First-principles data

cesium (Im$\bar{3}$m)
functional: PBEsol
remark: from a calculation that gave no moduli
elastic constant C11: 2.3 GPa
elastic constant C12: 2.0 GPa
elastic constant C13: 2.0 GPa
elastic constant C33: 2.3 GPa
elastic constant C44: 1.5 GPa
elastic constant C66: 1.5 GPa
measured: C11 2.45 GPa (0 K), C12 2.06 GPa (cubic, single crystal, 78 K), C44 1.48 GPa (bcc, single crystal, 78 K)

Zr$_3$N$_2$ (R3m)
functional: PBEsol
remark: doubtful: the cell is unstable against strain in DFT
elastic constant C11: 329.7 GPa
elastic constant C12: 92.95 GPa
elastic constant C13: 123.2 GPa
elastic constant C33: 339.7 GPa
elastic constant C44: -16.05 GPa